Calculated properties

At the r²SCAN level, ThCoGa (P6̄2m, #189) shows a reflectance at 450 nm of 56 %, a reflectance at 550 nm of 55 %, a reflectance at 633 nm of 57 % and a reflectance at 650 nm of 57 %.
At the r²SCAN level, Y2Pd4GaSn3 (P-4m2) shows a reflectance at 450 nm of 40 %, a reflectance at 550 nm of 49 %, a reflectance at 633 nm of 60 % and a reflectance at 650 nm of 62 %.
According to r²SCAN, Sr₂Pd₄GaAs₃ (P4̄m2, #115) has a reflectance at 450 nm of 30 %, a reflectance at 550 nm of 58 %, a reflectance at 633 nm of 61 % and a reflectance at 650 nm of 61 %.
According to r²SCAN, Gd₃CoNi (C2/m, #12) has a reflectance at 450 nm of 50 %, a reflectance at 550 nm of 53 %, a reflectance at 633 nm of 54 % and a reflectance at 650 nm of 54 %.
At the r²SCAN level, Y2MgIr (P4/mmm) shows a reflectance at 450 nm of 49 %, a reflectance at 550 nm of 49 %, a reflectance at 633 nm of 46 % and a reflectance at 650 nm of 46 %.
According to r²SCAN, LaNbRu₂ (P4/mmm, #123) has a reflectance at 450 nm of 53 %, a reflectance at 550 nm of 57 %, a reflectance at 633 nm of 58 % and a reflectance at 650 nm of 60 %.
At the r²SCAN level, CaScB₄ (P6/mmm, #191) shows a reflectance at 450 nm of 35 %, a reflectance at 550 nm of 39 %, a reflectance at 633 nm of 32 % and a reflectance at 650 nm of 31 %.
According to r²SCAN, ZrPdCu₂ (Pmmn, #59) has a reflectance at 450 nm of 52 %, a reflectance at 550 nm of 51 %, a reflectance at 633 nm of 51 % and a reflectance at 650 nm of 52 %.